DFT results

formula & symmetry & functional & avg. Bader charge (Ni) [e] & avg. Bader charge (P) [e] & avg. Bader charge (S) [e] \\
\hline
orthorhombic NiPS & Pmn2₁ & r²SCAN & 0.45 & 0.21 & -0.65 \\